r2SCAN+rVV10 predicts that NbWMo₂Se₈ (space group No. 8) has a lattice parameter a of 26.57 Å, a cell length b of 3.348 Å and a unit-cell parameter c of 5.798 Å.
r²SCAN gives Mg₄GaSn₂ (space group No. 139) a Mg-site Vzz of 1.07 ×10²¹ V/m², an asymmetry parameter of the electric field gradient at Mg of 0.55, a Mg NQCC (absolute value) of 5.15 MHz, a highest nuclear quadrupole resonance frequency of magnesium of 1.47 MHz, a Ga-site Vzz of -10.0 ×10²¹ V/m² and an asymmetry parameter of the electric field gradient at Ga of 0.00.
LDA gives BaCaF2 (space group R-3m) a formation energy from the elements of -3.3 eV/atom.
r2SCAN+U+rVV10 predicts that SnVCl₆ (space group No. 163) has a site-averaged V spin moment (incl. induced contributions) of 3 μB.
GGA-PBEsol predicts that RaAs₂O₆ (space group No. 162) (+2.4% uniaxial strain along [1-100], other dimensions held) (remark: doubtful) has a harmonic mean of the directional hole effective masses of 2.334 mₑ.
r²SCAN predicts that Hf₂Ru₆C (space group No. 225) has a formation energy from the elements of -0.4 eV/atom.
r2SCAN with HSE06 band edges predicts that Co substituting for Mg in high-pressure clinoenstatite (magnesium metasilicate) (space group No. 15) (site 4e at 0 0.1 0.25) has a PL band width W(300 K) for hole capture by the -1 state of 0.73 eV.
r²SCAN gives Sc6Si2PSe3 (space group C2/m) a bulk modulus B0 of 85 GPa.
r2SCAN+rVV10 gives NdBiAl2O6 (space group R3) a density ρ of 7.84 g/cm3 and an energy relative to competing phases of 22 meV atom⁻¹.
r2SCAN+rVV10 gives Pm-3m LaB6(111) on P6222 TaGe2(0001) an interfacial work of separation of 2.19 J/m^2, a minimum distance across the interface d_min of 2.22 Å and a V_CPD of -0.53 eV.
r2SCAN+rVV10 with HSE06 band edges gives BaSiO₃(001) (P2₁2₁2₁) with an InP(110) (F4̄3m) overlayer a VBO (InP relative to BaSiO₃) of 2.22 eV and a CBO (InP relative to BaSiO₃) of -2.85 eV.
r²SCAN predicts that AgAsO₂ (space group No. 61) has a density ρ of 5.26 g/cm3, an energy relative to competing phases of 69 meV atom⁻¹ and a crystal binding energy relative to isolated atoms of 3.72 eV/atom.